## inverse perovskite AlNSc3
GGA-PBE results
volume of the conventional unit cell (Z = 1): 85.89 Å³

## LaCoGa6 (P4/mmm)
HSE06 hybrid DFT results
cell volume (8 atoms): 144.0 Å³
volume per atom: 18.00 Å³

## Ir5Pt (P4/mmm)
r2SCAN meta-GGA results
cell volume V: 86.32 Å³
number of atoms in the cell: 6
volume per atom: 14.39 Å³

## O4Pt4S3Se (P3m1)
vdW-DF-cx results
unit cell volume (12 atoms): 169.4 Å³
volume per atom: 14.11 Å³

## RhRu7 (P-6m2)
r2SCAN meta-GGA results
cell volume V (Z = 1): 108.1 Å³
volume per atom: 13.51 Å³

## HfVSi (P-62m)
GGA-PBEsol results
unit-cell volume (Z = 3): 140.6 Å³
volume per atom: 15.62 Å³

## AlCaLaS4 (P21/m)
GGA-PBEsol results
unit cell volume (14 atoms): 315.9 Å³

## N2NbTa (Cmc21)
r2SCAN meta-GGA results
volume of the conventional unit cell: 173.0 Å³
number of formula units Z: 4